DFT results

As2Ni2O8Sr(0001) (No. 148) by HSE06, as a correction to r2SCAN+U+rVV10 -> E_vac − E_VBM (HSE06) 6.54 eV, E_vac − E_CBM (HSE06, most stable face) 1.69 eV
wurtzite AsIn, In-on-As antisite defect by r2SCAN+rVV10 with HSE06 band edges -> no-phonon line energy for hole trapping by the defect in charge state 0 0.26 eV, reorganisation energy λ for hole capture by a centre of charge 0 0.12 eV, average phonon energy ⟨ħω⟩ for hole trapping at a defect of charge 0 16 meV, lower limit on the Huang–Rhys factor for hole capture by a center of charge 0 7.3, classical barrier ΔE_b for non-radiative hole capture in the 0 charge state 0.04 eV
AuZn5(10-10) (No. 189), 12.4 Å thin film by PET-OMat-S (machine-learned potential) -> surface energy 0.8 J m-2
Br3INV (No. 2), cell parameters taken from VNICl3 by HSE06+D3(BJ) -> lowest ω_opt(Γ) (< 0 if imaginary) 43.78 cm^-1
F2Rb (No. 139), ε_[100] = +3%, uniaxial by SevenNet-l3i5 (machine-learned potential) -> lowest ω_opt(Γ) (< 0 if imaginary) 105.9 cm^-1
ClCoHO(11-20) (No. 186), 4.9 Å thin film by HISS -> surface EA 3.9 eV
Ca2Y3S6 (C2/m) by DFT (r2SCAN) (remark: metallic, and in good metals electrons carry most of the heat) -> B/G 1.48, longitudinal sound velocity 5.85 km/s, shear-wave speed c_s 3.49 km/s, Debye-averaged speed of sound 3.86 km/s, characteristic Debye temperature Θ 398 K, glass limit of κ_lat 0.86 W/(m K)
FeOSc3 (No. 221), -0.5% isotropic strain within the (111) plane by DFT-PBEsol -> cell volume per atom 16 Å³ per atom
Cmc21 SrBi2Ta2O9(110) on I-42d CuInSe2(101) by r2SCAN+rVV10 with HSE06 band edges -> barrier height for holes going from the film to the substrate -2.37 eV, barrier height for electrons going from the substrate to the film 0.629 eV
a-Ge32Te30.2Se26.8Sb11 by r2SCAN+D3 (remark: a learned potential made the glass) -> formation energy per atom -0.055 eV per atom
Sc3Ni2Cu (P4/mmm) by DFT (r2SCAN) -> bulk modulus 109 GPa
B2IrPt3 (No. 12) by DFT (r2SCAN) -> elastic tensor component C46 -64.7 GPa
thoreaulite (O6SnTa2), under 20 GPa by WC -> calculated band-gap energy 1.6 eV
Ag4Ge2HgS7 (No. 9), Hg-on-Ag antisite defect, on the 4a site, fractional coordinates 0.06, 0.28, 0.36 by r2SCAN with HSE06 band edges -> E(0/+) - E_VBM 1.61 eV, E_CBM - E(0/+) 0.01 eV
AuBa2Pt4Sn3 (No. 115) by DFT (r2SCAN) -> resistivity × MFP, worst axis 42.6 ×10⁻¹⁶ Ω m²
CuSiBiS (R3m) by HISS -> calculated E_g^dir 1.480 eV